| Crystal | Space group | Method | Unscreened plasma energy of the conduction electrons [eV] | Minimum Drude plasma frequency over polarization directions [eV] | Lowest plasmon excitation energy [eV] | Localized surface plasmon resonance quality factor −ε1/ε2 at 633 nm | Solar absorptance αs (opaque) [%] | Daylight transmission at 10 nm thickness [%] |
|---|---|---|---|---|---|---|---|---|
| La3IrC4 | C2/m | r2SCAN | 2.12 | 1.74 | 11.00 | 0.17 | 50 | 46 |